PET-OMat-S (machine-learned potential) gives CSi5 (space group P3m1, no. 156) a volume of the conventional unit cell (Z = 1) of 101.1 Å³ and a volume per atom of 16.84 Å³.
r2SCAN+U gives Ba2Cu2Cm2Ti2O11 (space group P4/mmm, no. 123) a volume of the conventional unit cell of 241.3 Å³ and a number of atoms in the cell of 19.
r2SCAN gives Sc8CoAg2 (space group Cm, no. 8) a volume of the conventional unit cell of 480.0 Å³, a number of formula units Z of 2 and a volume per atom of 21.82 Å³.
r2SCAN predicts that Sr7Ru3O13 (space group P4/mmm, no. 123) has a volume of the conventional unit cell of 324.8 Å³ and a number of atoms in the cell of 23.
PET-OMat-S (machine-learned potential) gives AgNaIn2Se4 (space group I-42m, no. 121) a volume of the conventional unit cell (16 atoms) of 482.2 Å³ and a volume per atom of 30.14 Å³.
r2SCAN predicts that YPO4 (space group I41/amd, no. 141) has a volume of the conventional unit cell of 247.6 Å³ and a number of atoms in the cell of 24.
r2SCAN predicts that Hf4CuN2 (space group P63/mmc, no. 194) has a volume of the conventional unit cell (Z = 2) of 211.7 Å³ and a volume per atom of 15.12 Å³.
HSE06 gives zinc-blende ZnS (space group F-43m) a volume of the conventional unit cell of 159.3 Å³ and a number of formula units Z of 4.
PBEsol gives Ir5Ni (space group Cmmm, no. 65) a volume of the conventional unit cell of 162.6 Å³, a number of atoms in the cell of 12 and a volume per atom of 13.55 Å³.
r2SCAN+U predicts that FeCrO(PO4) (space group C2/c, no. 15) has a volume of the conventional unit cell (32 atoms) of 352.0 Å³ and a volume per atom of 11.00 Å³.
PET-OMat-S (machine-learned potential) predicts that VMnCrAlO6 (space group R3, no. 146) has a volume of the conventional unit cell (hexagonal axes) of 305.8 Å³ and a number of formula units Z of 3.
SG4 gives RbNa2Bi (space group Pmmn, no. 59) a volume of the conventional unit cell of 301.0 Å³ and a number of atoms in the cell of 8.
r2SCAN predicts that EuZrP2 (space group R-3m, no. 166) has a volume of the conventional unit cell (hexagonal axes, 12 atoms) of 260.3 Å³ and a volume per atom of 21.69 Å³.
PBE0 gives CdI2-type ZrSe2 a volume of the conventional unit cell of 84.72 Å³, a number of atoms in the cell of 3 and a volume per atom of 28.24 Å³.
LDA predicts that LiIrIn2 (space group Fm-3m) has a volume of the conventional unit cell of 258.9 Å³, a number of formula units Z of 4 and a volume per atom of 16.18 Å³.
r2SCAN gives BaSbAsO6 (space group P312, no. 149) a volume of the conventional unit cell of 132.3 Å³ and a number of atoms in the cell of 9.
r2SCANh predicts that Tl3Cu7Mg16Al6Se32 (space group P-42m, no. 111) has a volume of the conventional unit cell of 1596 Å³, a number of formula units Z of 1 and a volume per atom of 24.93 Å³.
r2SCAN+U predicts that CaCuMn2Tc4O12 (space group Immm, no. 71) has a volume of the conventional unit cell of 436.8 Å³ and a number of atoms in the cell of 40.
PBEsol gives KZnAs (space group P63/mmc, no. 194) a volume of the conventional unit cell (6 atoms) of 155.0 Å³ and a volume per atom of 25.84 Å³.
rVV10 predicts that TaNbSe (space group Imma) has a volume of the conventional unit cell (Z = 8) of 474.5 Å³ and a volume per atom of 19.77 Å³.
LDA gives rock-salt PbS a volume of the conventional unit cell of 196.0 Å³ and a number of formula units Z of 4.
vdW-DF2 gives tetragonal perovskite SrMoO3 a volume of the conventional unit cell of 269.9 Å³ and a number of atoms in the cell of 20.
PET-OMAD-S (machine-learned potential) predicts that Y2GaN3 (space group P-3m1, no. 164) has a volume of the conventional unit cell (Z = 1) of 75.65 Å³.
HSE06 predicts that Li3Ga2N3 (space group P63mc) has a volume of the conventional unit cell (16 atoms) of 153.8 Å³ and a volume per atom of 9.610 Å³.
PET-OMat-S+D3(BJ) (machine-learned potential) gives CsKMg2As2 (space group P4mm) a volume of the conventional unit cell of 170.4 Å³ and a number of atoms in the cell of 6.
PBEsol gives Ni3Ge2 (space group Pmma, no. 51) a volume of the conventional unit cell (Z = 2) of 124.0 Å³.
PET-MAD-S 1.6 (machine-learned potential) gives ZrPbH3 (space group Cmcm, no. 63) a volume of the conventional unit cell (20 atoms) of 266.4 Å³.
r2SCAN predicts that Sc2RuGe2 (space group C2/m, no. 12) has a volume of the conventional unit cell (Z = 4) of 360.8 Å³.
TPSSh gives Rb2Ag2HfS4 (space group C222, no. 21) a volume of the conventional unit cell (Z = 2) of 510.3 Å³ and a volume per atom of 28.35 Å³.
r2SCAN+U predicts that Cu2Ni2O5 (space group P3m1, no. 156) has a volume of the conventional unit cell of 89.82 Å³ and a number of atoms in the cell of 9.
r2SCAN+rVV10 gives C8H8Ag2N6O11Zn (space group P-1, no. 2) a volume of the conventional unit cell (72 atoms) of 721.4 Å³.
r2SCAN+rVV10 predicts that BaMg2N2 (space group P-3m1, no. 164) has a volume of the conventional unit cell of 77.75 Å³, a number of formula units Z of 1 and a volume per atom of 15.55 Å³.